Compound  Space group  Functional  Result
SrNiMn2O6  C2/m  PBE+U  cell volume V (40 atoms) 448.8 Å³
Ni3AlAg2Cu9  Cm  EAM (force field)  cell volume V 388.2 Å³; number of formula units Z 2